First-principles data

r2SCAN+U+rVV10 run on Mg7MnO6(AsO4)2 (space group P3) finished: volume of the unit cell (24 atoms) = 255.8 Å³, volume per atom = 10.66 Å³
GGA-PBEsol run on Ti2Co3Al (space group P4/mmm, no. 123) finished: conventional cell volume = 73.62 Å³, number of formula units Z = 1
r2SCAN+rVV10 run on BaYAuTeSe2 (space group Cmcm, no. 63) finished: volume of the unit cell (24 atoms) = 692.2 Å³
r²SCAN run on Mn4CoB2P (space group I4/mcm, no. 140) finished: cell volume = 324.8 Å³, number of formula units Z = 4
r²SCAN run on TaAl2W3 (space group P4/mmm, no. 123) finished: conventional cell volume = 94.46 Å³, number of atoms in the cell = 6, volume per atom = 15.74 Å³
GGA-PBEsol run on K2N3I (space group P4/mbm, no. 127) finished: cell volume = 277.5 Å³, number of formula units Z = 2, volume per atom = 23.13 Å³
r2SCAN+rVV10 run on Cu2ZnSiSe2S2 (space group C2, no. 5) finished: cell volume (16 atoms) = 307.0 Å³
MACE-MPA-0 (machine-learned potential) run on Zn2Sn2As3Sb (space group C2, no. 5) finished: unit cell volume (16 atoms) = 441.8 Å³
WC run on FeRu2 (space group I4/mmm, no. 139) finished: unit cell volume (Z = 2) = 75.83 Å³, volume per atom = 12.64 Å³
r2SCAN+rVV10 run on K3AgZr2Se6 (space group C2/m, no. 12) finished: cell volume (24 atoms) = 632.2 Å³
r2SCAN+U run on CoFe3Al2O8 (space group C2221, no. 20) finished: cell volume V (Z = 4) = 571.8 Å³
PET-MAD-S 1.6+D3(BJ) (machine-learned potential) run on Cd3ZnTe2S2 (space group Cmm2, no. 35) finished: cell volume V (16 atoms) = 445.5 Å³
GGA-PBEsol run on Ti6W5Co (space group Immm, no. 71) finished: volume of the conventional unit cell (Z = 2) = 360.9 Å³, volume per atom = 15.04 Å³
r²SCAN run on Sc3Ti5C8 (space group R-3m, no. 166) finished: cell volume (hexagonal axes, Z = 3) = 528.0 Å³
PBE+D3(BJ) run on ordered In0.5Al0.5Sb (space group R3m, no. 160) finished: volume of the unit cell (hexagonal axes, 12 atoms) = 385.7 Å³
GGA-PBE run on Cs6PtTe2 (space group Fm-3m) finished: volume of the unit cell = 1809 Å³, number of atoms in the cell = 36